Computed values

When PdIrLa2Si4 (space group Amm2, no. 38) is calculated with r2SCAN, the plasma frequency is 4.32 eV, the rms Fermi velocity is 5.71 ×10⁵ m/s, the resistivity times mean free path is 16.0 ×10⁻¹⁶ Ω m², the lowest plasma frequency is 2.22 eV, the highest plasma frequency is 5.19 eV and the resistivity times mean free path along best axis is 10.8 ×10⁻¹⁶ Ω m².

When TiInS2 (space group R-3m, no. 166) is calculated with r2SCAN, the plasma frequency is 4.46 eV, the rms Fermi velocity is 5.51 ×10⁵ m/s, the resistivity times mean free path is 15.5 ×10⁻¹⁶ Ω m², the lowest plasma frequency is 2.25 eV, the highest plasma frequency is 5.23 eV and the resistivity times mean free path along best axis is 11.8 ×10⁻¹⁶ Ω m².

We ran r2SCAN on NbRhPt (space group Cmcm) and found that its plasma frequency is 4.24 eV, its rms Fermi velocity is 3.85 ×10⁵ m/s, its resistivity times mean free path is 11.7 ×10⁻¹⁶ Ω m², its lowest plasma frequency is 3.29 eV, its highest plasma frequency is 4.74 eV and its resistivity times mean free path along best axis is 10.1 ×10⁻¹⁶ Ω m².

We ran r2SCAN on La2NiB10 (space group Pbam) and found that its plasma frequency is 2.72 eV, its rms Fermi velocity is 4.03 ×10⁵ m/s, its resistivity times mean free path is 29.4 ×10⁻¹⁶ Ω m², its lowest plasma frequency is 2.55 eV, its highest plasma frequency is 2.94 eV and its resistivity times mean free path along best axis is 25.6 ×10⁻¹⁶ Ω m².

We ran r2SCAN on Al7Mg2Ba3 (space group R-3m, no. 166) and found that its plasma frequency is 4.20 eV, its rms Fermi velocity is 6.49 ×10⁵ m/s, its resistivity times mean free path is 18.7 ×10⁻¹⁶ Ω m², its lowest plasma frequency is 3.82 eV, its highest plasma frequency is 4.38 eV and its resistivity times mean free path along best axis is 16.8 ×10⁻¹⁶ Ω m².

We ran r2SCAN on GaNiFeTi (space group F-43m, no. 216) and found that its plasma frequency is 3.25 eV, its rms Fermi velocity is 3.42 ×10⁵ m/s and its resistivity times mean free path is 16.7 ×10⁻¹⁶ Ω m².

We ran r2SCAN on MnAuGa (space group Immm) and found that its plasma frequency is 4.12 eV, its rms Fermi velocity is 6.56 ×10⁵ m/s, its resistivity times mean free path is 20.6 ×10⁻¹⁶ Ω m², its lowest plasma frequency is 3.30 eV, its highest plasma frequency is 5.23 eV and its resistivity times mean free path along best axis is 13.9 ×10⁻¹⁶ Ω m².

We ran r2SCAN on PtPd2V2 (space group Cmmm, no. 65) and found that its plasma frequency is 3.78 eV, its rms Fermi velocity is 3.27 ×10⁵ m/s, its resistivity times mean free path is 12.4 ×10⁻¹⁶ Ω m², its lowest plasma frequency is 2.62 eV, its highest plasma frequency is 4.32 eV and its resistivity times mean free path along best axis is 10.0 ×10⁻¹⁶ Ω m².